Calculated properties

## CaRhTeO6 (P312, trigonal)
r²SCAN results
remark: the magnetic order is undecided
magnetic moment: 1.00 μB/formula unit

## K2CeAlSi4O12 (C2/c)
r2SCAN+U results
magnetic moment: 1.0 μB/formula unit